Calculated properties

Task: estimate the r²SCAN result for AgInS2 (space group Pna21).
Answer: net magnetic moment per formula unit 0.00 μB

Q: What does PBEsol give for Ba3CaZn2 (space group P4mm)?
A: The total magnetic moment per formula unit is 0.00 μB.

Q: What does r²SCAN give for B2 MgAu (space group Pm-3m)?
A: The net moment per formula unit is 0.00 μB.

Q: What does r²SCAN give for Nb6BeSn (space group Pm-3)?
A: The total magnetic moment is 0.00 μB/formula unit.

Task: estimate the PBE result for LaFe6Co6B6 (space group R-3m).
Answer: total magnetic moment 11.04 μB/formula unit

Q: What does r²SCAN give for Tl2Co2O7 (space group Fd-3m)?
A: The total spin moment is 0.00 μB/formula unit.

Task: estimate the rVV10 result for UCoGe (space group Pnma).
Answer: magnetic moment 1.24 μB/formula unit

Task: estimate the r²SCAN result for CaNb2O4 (space group Pbcm).
Answer: magnetic moment per formula unit 0.00 μB

Q: What does r²SCAN give for Ba4Pd3Si5 (space group Pmm2)?
A: The magnetic moment is 0.39 μB/formula unit.

Task: estimate the LAK result for BaCoAgIn2 (space group I4mm) (remark: doubtful; another spin order may be lower).
Answer: magnetic moment per formula unit 2.01 μB

Task: estimate the r2SCAN+rVV10 result for W2VSe4Te2 (space group P3m1).
Answer: total spin moment per formula unit 1.00 μB

Task: estimate the r2SCAN+U result for Na2Mn3SiO6 (space group P31m).
Answer: total spin moment 0.00 μB per formula unit

Task: estimate the r²SCAN result for Cs2Tl2Al3F13 (space group P4/mmm).
Answer: net moment 0.00 μB per formula unit

Q: What does PBE give for NaLiMnS2 (space group P3m1)?
A: The magnetic moment is 0.00 μB/formula unit.

Task: estimate the r²SCAN result for ScCu3Al2 (space group P-3m1).
Answer: magnetic moment 0.00 μB per formula unit

Q: What does r²SCAN give for CsLiPbGeO4 (space group Cmc2_1)?
A: The magnetic moment is 0.00 μB/formula unit.

Q: What does PBE give for Fe4Ti2Mn2Ge7 (space group I4/mmm) (remark: another spin order may be lower)?
A: The magnetic moment is 11.80 μB/formula unit.

Q: What does r²SCAN give for ScIn4N5 (space group Pmc2_1)?
A: The net magnetic moment per formula unit is 0.00 μB.

Q: What does r²SCAN give for sodium cerate (space group C2/m)?
A: The total magnetic moment is 0.00 μB/formula unit.

Q: What does r²SCAN give for SrCu2F6 (space group C2/c) (remark: the magnetic order is undecided)?
A: The magnetic moment is 0.25 μB per formula unit.

Q: What does r²SCAN give for Zr2CI2 (space group P-3m1)?
A: The net magnetic moment per formula unit is 0.00 μB.

Task: estimate the r2SCAN+rVV10 result for LuOI (space group Amm2).
Answer: magnetic moment 0.00 μB/formula unit

Q: What does r2SCAN+U give for FeV2O6 (space group C2/m) (remark: the magnetic order is undecided)?
A: The magnetic moment is 0.00 μB per formula unit.

Q: What does r2SCAN+rVV10 give for ZrNiH4 (space group I41/a)?
A: The magnetic moment per formula unit is 0.00 μB.